With PBEsol+DMFT at 600 K with a fixed double counting, we obtain for intermetallic CrRh4 (R-3m) (double counting: fixed, bands: pbesol, kelvin: 600) a magnetic-ion PDOS normalized to the total DOS at the poorer DMFT gap edge (0 when the gap is absent or determined by a wide band) of 0.00 %.